Simulation summary

Crystal & Space group & Method & Formation enthalpy [eV atom⁻¹] \\
\hline
CaCu4Zn4 & I4/m & DFT-r2SCAN & -0.11 \\
TiRh2Pd & P4/mmm & DFT-r2SCAN & -0.63 \\
LaPtAuZn2 & P4/nmm, tetragonal & DFT-PBEsol & -0.65 \\
IrCu5 & Cmmm & SevenNet-0 (machine-learned potential) & 0.09 \\
Cs2SnGe & P-42c & DFT-r2SCAN & -0.36 \\
LaIrAl5 & P4/mmm, tetragonal & DFT-PBEsol & -0.57 \\
Zr2Rh3In2 & R-3m, rhombohedral & DFT-r2SCAN & -0.77 \\
Li4BeO3 & Cc & DFT-r2SCAN & -2.21 \\
Sc6SbSe4 & Cmcm & DFT-r2SCAN & -1.54 \\
Eu2PdH6 & I4/mmm, tetragonal & DFT-r2SCAN & -0.60 \\
Mo2Pd5Pt5 & C2/m & DFT-r2SCAN & -0.19 \\
CsRb2IrO4 & I-4m2, tetragonal & DFT-HSE06 & -1.16 \\